crystal; symmetry; theory; result
Cs3RbOCl2; Immm; r2SCAN + spin-orbit coupling; "SOC-induced valence-band spin splitting 0.00 meV; valence-band spin-splitting coefficient α 0.00 eV Å; conduction-band spin splitting Δc 0.00 meV; SOC-induced spin-splitting parameter α (conduction band) 0.00 eV Å"
Fr2AgBr5; I4mm; r2SCAN + spin-orbit coupling; "SOC-induced valence-band spin splitting 26 meV; valence-band spin-splitting coefficient α 0.23 eV Å; conduction-band spin splitting Δc 25 meV"
Rb2Li14Hf3O14; Immm; r2SCAN + spin-orbit coupling; "SOC-induced valence-band spin splitting 0.00 meV; valence-band spin-splitting coefficient α 0.00 eV Å; conduction-band spin splitting Δc 0.00 meV; SOC-induced spin-splitting parameter α (conduction band) 0.00 eV Å"
body-centered cubic trisilver phosphate; -; r2SCAN + spin-orbit coupling; "SOC-induced valence-band spin splitting 0.00 meV; conduction-band spin splitting Δc 0.00 meV"
NaAg2IrCl6; R-3; r2SCAN + spin-orbit coupling; "SOC-induced valence-band spin splitting 0.00 meV; valence-band spin-splitting coefficient α 0.00 eV Å; conduction-band spin splitting Δc 0.00 meV; SOC-induced spin-splitting parameter α (conduction band) 0.00 eV Å"
Cs2LiAu3F12; R-3; r2SCAN + spin-orbit coupling; "SOC-induced valence-band spin splitting 0.00 meV; valence-band spin-splitting coefficient α 0.00 eV Å; conduction-band spin splitting Δc 0.00 meV; SOC-induced spin-splitting parameter α (conduction band) 0.00 eV Å"
Sr7Zr(BO3)6; R-3; r2SCAN + spin-orbit coupling; "SOC-induced valence-band spin splitting 0.00 meV; valence-band spin-splitting coefficient α 0.00 eV Å; conduction-band spin splitting Δc 0.00 meV; SOC-induced spin-splitting parameter α (conduction band) 0.00 eV Å"
CdPdTeO6; P-31c; r2SCAN + spin-orbit coupling; "SOC-induced valence-band spin splitting 0.00 meV; valence-band spin-splitting coefficient α 0.00 eV Å; conduction-band spin splitting Δc 0.00 meV; SOC-induced spin-splitting parameter α (conduction band) 0.00 eV Å"
BaTaH7; P21; r2SCAN + spin-orbit coupling; "SOC-induced valence-band spin splitting 44 meV; conduction-band spin splitting Δc 6 meV; SOC-induced spin-splitting parameter α (conduction band) 0.12 eV Å"
SnB2S4; Cccm; r2SCAN + spin-orbit coupling; "SOC-induced valence-band spin splitting 0.00 meV; valence-band spin-splitting coefficient α 0.00 eV Å; conduction-band spin splitting Δc 0.00 meV; SOC-induced spin-splitting parameter α (conduction band) 0.00 eV Å"
TlCu2NbS4; Ama2; r2SCAN + spin-orbit coupling; "SOC-induced valence-band spin splitting 0.00 meV; conduction-band spin splitting Δc 140 meV; SOC-induced spin-splitting parameter α (conduction band) 0.94 eV Å"
BiAlTe3; P21/m; r2SCAN + spin-orbit coupling; "SOC-induced valence-band spin splitting 0.00 meV; valence-band spin-splitting coefficient α 0.00 eV Å; conduction-band spin splitting Δc 0.00 meV; SOC-induced spin-splitting parameter α (conduction band) 0.00 eV Å"